Computed values

* K₃Lu(PO₄)₂ (space group P2₁/m, monoclinic): r2SCAN meta-GGA phosphorus 3p occupation number per atom 1.1, band center ε_3p − E_VBM of occupied P states -4.70 eV, oxygen 2p occupation number per atom 5.1, band center ε_2p − E_VBM of occupied O states -2.38 eV
* Mg2Pt4AlSi3 (space group P-4m2): r2SCAN meta-GGA platinum 5d occupation number per atom 9.0, normalized first moment of the occupied Pt 5d projected density of states about EF -4.74 eV, aluminum 3p occupation number per atom 2.3, normalized first moment of the occupied Al 3p projected density of states about EF -4.83 eV, silicon 3p occupation number per atom 3.1, normalized first moment of the occupied Si 3p projected density of states about EF -4.62 eV
* HoOsB2 (space group Pnma): r2SCAN meta-GGA holmium 5d occupation number per atom 2.2, normalized first moment of the occupied Ho 5d projected density of states about EF -3.17 eV, osmium 5d occupation number per atom 6.8, normalized first moment of the occupied Os 5d projected density of states about EF -3.22 eV, boron 2p occupation number per atom 2.5, normalized first moment of the occupied B 2p projected density of states about EF -4.36 eV
* Sr₂Au₆ZnGe (space group C2/m, monoclinic): r2SCAN meta-GGA germanium 4p occupation number per atom 3.3, normalized first moment of the occupied Ge 4p projected density of states about EF -3.47 eV
* MgAg₆Zn₈ (space group R3̄, rhombohedral): r2SCAN meta-GGA silver 4d occupation number per atom 9.9, normalized first moment of the occupied Ag 4d projected density of states about EF -5.14 eV, zinc 3d occupation number per atom 10, normalized first moment of the occupied Zn 3d projected density of states about EF -7.65 eV
* AgSbOSe (space group P4/nmm, tetragonal): r2SCAN meta-GGA silver 4d occupation number per atom 9.8, band center ε_4d − E_VBM of occupied Ag states -4.20 eV, antimony 5s occupation number per atom 1.8, band center ε_5s − E_VBM of occupied Sb states -8.12 eV, antimony 5p occupation number per atom 1.6, band center ε_5p − E_VBM of occupied Sb states -4.93 eV
* Sr₃Pd₂Pt₇ (space group R3̄m, rhombohedral): r2SCAN meta-GGA palladium 4d occupation number per atom 9.4, normalized first moment of the occupied Pd 4d projected density of states about EF -2.53 eV, platinum 5d occupation number per atom 9.1, normalized first moment of the occupied Pt 5d projected density of states about EF -3.15 eV
* C₁₉H₁₂BrN₃O₂ (space group P1̄, triclinic): r2SCAN+rVV10 carbon 2p occupation number per atom 2.8, band center ε_2p − E_VBM of occupied C states -5.25 eV, hydrogen 1s occupation number per atom 0.7, band center ε_1s − E_VBM of occupied H states -6.25 eV, oxygen 2p occupation number per atom 4.4, band center ε_2p − E_VBM of occupied O states -4.33 eV
* Ba₄NiO₆ (space group R3̄c, rhombohedral): r2SCAN+U barium 5p occupation number per atom 5.8, band center ε_5p − E_VBM of occupied Ba states -11.01 eV, nickel 3d occupation number per atom 8.1, band center ε_3d − E_VBM of occupied Ni states -3.56 eV, oxygen 2p occupation number per atom 5.2, band center ε_2p − E_VBM of occupied O states -1.61 eV
* LaSbTe (space group Pnma, orthorhombic): r2SCAN+rVV10 lanthanum 5d occupation number per atom 2.0, lanthanum 4f occupation number per atom 0.2, normalized first moment of the occupied La 4f projected density of states about EF -1.42 eV, antimony 5s occupation number per atom 1.7, normalized first moment of the occupied Sb 5s projected density of states about EF -9.04 eV, antimony 5p occupation number per atom 3.3
* Zr₂N (space group R3̄m, rhombohedral): r2SCAN meta-GGA zirconium 4d occupation number per atom 2.8, normalized first moment of the occupied Zr 4d projected density of states about EF -2.27 eV, nitrogen 2p occupation number per atom 4.0, normalized first moment of the occupied N 2p projected density of states about EF -5.20 eV
* Y6Cu2Al (space group Immm): r2SCAN meta-GGA yttrium 4d occupation number per atom 2.1, normalized first moment of the occupied Y 4d projected density of states about EF -1.35 eV, copper 3d occupation number per atom 9.7, normalized first moment of the occupied Cu 3d projected density of states about EF -3.40 eV, aluminum 3p occupation number per atom 2.6, normalized first moment of the occupied Al 3p projected density of states about EF -1.63 eV
* RuAl8 (space group I4/mmm): r2SCAN meta-GGA ruthenium 4d occupation number per atom 7.6, normalized first moment of the occupied Ru 4d projected density of states about EF -2.69 eV, aluminum 3p occupation number per atom 2.1, normalized first moment of the occupied Al 3p projected density of states about EF -4.51 eV
* CoBi₃ (space group P2₁/c, monoclinic): r2SCAN+rVV10 cobalt 3d occupation number per atom 8.0, normalized first moment of the occupied Co 3d projected density of states about EF -1.70 eV, bismuth 6s occupation number per atom 1.9, normalized first moment of the occupied Bi 6s projected density of states about EF -11.01 eV, bismuth 6p occupation number per atom 3.1, normalized first moment of the occupied Bi 6p projected density of states about EF -3.09 eV
* Ba3InRu2O9 (space group P-3m1): r2SCAN meta-GGA ruthenium 4d occupation number per atom 5.7, normalized first moment of the occupied Ru 4d projected density of states about EF -4.34 eV, oxygen 2p occupation number per atom 5.0, normalized first moment of the occupied O 2p projected density of states about EF -3.59 eV
* YbFe₆Ga₆ (space group Immm, orthorhombic): r2SCAN meta-GGA gallium 4s occupation number per atom 1.1, normalized first moment of the occupied Ga 4s projected density of states about EF -6.57 eV, gallium 4p occupation number per atom 2.3, normalized first moment of the occupied Ga 4p projected density of states about EF -3.46 eV